DFT results

formula; space group; case; method; remark; result
Ba2LuInSe5; Cmc21; -; r2SCAN+rVV10; -; "highest lattice vibrational frequency 252 1/cm; highest zone-center longitudinal optical phonon frequency 252 1/cm; arithmetic mean of the phonon frequencies 117 1/cm; Debye temperature θD from the average phonon frequency 225 K; width of the largest phonon bandgap 17 1/cm; E_ZPE 21.8 meV/atom"
a-HfSiO4; -; Ge-for-Hf substitution, averaged over sites; DFT-HSE06; "this method failed its lab check; a learned potential made the glass"; "acceptor ionization energy (0/-) 4.06 eV; (0/-) level's depth below the conduction band minimum 1.88 eV; (-/2-) level relative to the valence band maximum 3.40 eV; (-/2-) level's depth below the conduction band minimum 2.54 eV; (0/2-) level relative to the valence band maximum 3.73 eV; (0/2-) level's depth below the conduction band minimum 2.21 eV"
IrBi2; C2/m; -; r2SCAN+rVV10; -; "shear modulus G 18.1 GPa; elastic modulus (E) 48.8 GPa; ν 0.35; ρ 13.1 g/cm^3; bulk modulus (K) 48.0 GPa; universal elastic anisotropy index 3.8"
Ca2MnZn2As2O2; I4/mmm; -; DFT-r2SCAN; the magnetic order is undecided; "site magnetic moment (max.) 3.85 Bohr magnetons; saturation magnetic polarisation Js 0.00 T; absolute value of the spin polarization at EF 0.00 %; magnetic energy difference ΔE = E_other − EFM (lowest-energy other order) -8 meV per magnetic atom"